Calculations on NdCoRuSi2 in I-4m2 with r2SCAN meta-GGA yield an electrical resistivity due to phonon scattering at 300 K along the least resistive direction of 8.65 μΩ cm.